Calculated properties

TiMoSn2S8 (P2/m) by r2SCAN+D3(BJ) -> volume of the conventional unit cell (12 atoms) 252.2 Å³